HSE06 run on amorphous ZrSiO4, V on Zr's site, mean over sites (remark: this method missed its lab check; a learned potential made the glass) finished: E_vert(-1→0) referenced to the valence band maximum = 1.75 eV, vertical (Franck–Condon) -1 → 0 transition level below the CBM = 3.81 eV, E_vert(-2→-1) referenced to the valence band maximum = 3.64 eV, vertical (Franck–Condon) -2 → -1 transition level below the CBM = 1.93 eV
HSE06 run on a-GeO2, holes trapped by the film itself, mean over sites (remark: this method missed its lab check; a learned potential made the glass) finished: E_vert(+1→0) referenced to the valence band maximum = 2.44 eV, vertical (Franck–Condon) +1 → 0 transition level below the CBM = 2.78 eV
HSE06 run on a-HfO2, Cl on the O site (Cl_O), mean over sites (remark: this method missed its lab check; a learned potential made the glass; only 3 of 6 sites gave a value) finished: E_vert(0→+1) referenced to the valence band maximum = 3.66 eV, vertical (Franck–Condon) 0 → +1 transition level below the CBM = 1.97 eV, E_vert(-1→0) referenced to the valence band maximum = 3.71 eV, vertical (Franck–Condon) -1 → 0 transition level below the CBM = 1.92 eV
HSE06 run on a-Al2MgO4, Zr on the Al site (Zr_Al), mean over sites (remark: this method missed its lab check; a learned potential made the glass; only 3 of 6 sites gave a value) finished: E_vert(-1→0) referenced to the valence band maximum = 2.44 eV, vertical (Franck–Condon) -1 → 0 transition level below the CBM = 2.77 eV